[PBEsol+DMFT] V₆Ga₂C [No. 139], (101) slab, d_slab = 13.2 Å: electronic specific-heat coefficient γ = 22.356 mJ/(mol K²)
[r2SCAN, harmonic] TiCo4BeGa2 [P4/mmm]: band-edge frequency ratio f_upper/f_lower of the first phononic bandgap calculated with r2SCAN (1 if no gap exists) = 1.08, zero-point energy EZP from r2SCAN phonons = 44.6 meV atom⁻¹, vib. entropy (298 K, r2SCAN) = 194.4 J/(mol K), harmonic vibrational heat capacity per unit volume at 298 K calculated with r2SCAN = 3.26 MJ/(m³·K)
[PBEsol+DMFT] Y₂PdAg [No. 225] (remark: doubtful: the k-mesh, or the interpolation on it, may be too coarse): electronic specific-heat coefficient γ = 7.604 mJ/(mol K²)
[r2SCAN] La₁₂Co₇Al [No. 148]: convex hull distance ΔE_hull = 95 meV atom⁻¹, cohesive energy of the solid = 4.20 eV per atom, DOS at the Fermi level = 0.81 per eV per atom, γ_band = 38.4 mJ/(mol K²), crystal density = 6.33 g/cc
[r2SCAN] Nb₁₂InSn₃ [No. 47]: convex hull distance ΔE_hull = 11 meV atom⁻¹, cohesive energy of the solid = 5.77 eV per atom, DOS at the Fermi level = 1.43 per eV per atom, γ_band = 53.8 mJ/(mol K²), crystal density = 8.82 g/cc, spin-orbit-corrected formation energy per atom = -0.182 eV per atom
[PBEsol+DMFT] TaNiSi₄ [No. 166]: electronic specific-heat coefficient γ = 7.248 mJ/(mol K²)
[r2SCAN] amorphous WZr alloy (remark: a learned potential made the glass): vibrational entropy S_vib at 300 K = 4.64 k_B per atom, zero-point energy = 25.1 meV atom⁻¹
[r2SCAN] YTiPd₆ [No. 123]: convex hull distance ΔE_hull = 0.0 meV atom⁻¹, cohesive energy of the solid = 4.95 eV per atom, DOS at the Fermi level = 0.25 per eV per atom, γ_band = 4.64 mJ/(mol K²), crystal density = 10.1 g/cc
[PBEsol] SrAl₂H₂ [No. 164]: lowest optical phonon frequency at Γ (imaginary shown as negative) = 148.7 cm-1, orientation-averaged linear thermal expansion coefficient αL(300 K) = 18.75 ×10⁻⁶ K⁻¹, mode-averaged Grüneisen parameter at T = 300 K = 1.246, heat capacity Cp at 300 K = 86.70 J/(mol K), standard entropy at 298.15 K = 100.50 J/(mol K)
[r2SCAN, harmonic, at constant volume] MnCo₂Ga₃ [No. 123]: r2SCAN harmonic phonon heat capacity at 298 K = 139.8 J/(mol K)
[r2SCAN] Y2Pd9Pt [P4/mmm]: convex hull distance ΔE_hull = 38 meV atom⁻¹, cohesive energy of the solid = 4.81 eV per atom, DOS at the Fermi level = 0.70 per eV per atom, γ_band = 19.8 mJ/(mol K²), crystal density = 11.2 g/cc, spin-orbit-corrected formation energy per atom = -0.578 eV per atom
[r2SCAN] Y₂NiCu₃ [No. 25]: convex hull distance ΔE_hull = 20 meV atom⁻¹, cohesive energy of the solid = 4.35 eV per atom, DOS at the Fermi level = 0.65 per eV per atom, γ_band = 9.24 mJ/(mol K²), crystal density = 6.61 g/cc
[PBEsol+DMFT] SrNbO₃ [No. 167], (112̄0) slab, d_slab = 5.7 Å: electronic specific-heat coefficient γ = 14.205 mJ/(mol K²)
[r2SCAN] Ba₂Mg₃Cu₂ [No. 12]: convex hull distance ΔE_hull = 70 meV atom⁻¹, cohesive energy of the solid = 2.45 eV per atom, DOS at the Fermi level = 0.60 per eV per atom, γ_band = 9.87 mJ/(mol K²), crystal density = 4.05 g/cc
[r2SCAN] amorphous Co49Fe40Hf11 (remark: a learned potential made the glass): vibrational entropy S_vib at 300 K = 3.75 k_B per atom, zero-point energy = 34.5 meV atom⁻¹
[r2SCAN+rVV10] KSnSb [No. 186]: lattice vibrational entropy at 50 K = 27.3 J/(mol K), lattice vibrational entropy at 100 K = 62.4 J/(mol K), lattice vibrational entropy at 200 K = 108.6 J/(mol K), lattice vibrational entropy at 298 K = 137.4 J/(mol K), lattice vibrational entropy at 600 K = 189.0 J/(mol K), lattice vibrational entropy at 1000 K = 227.1 J/(mol K)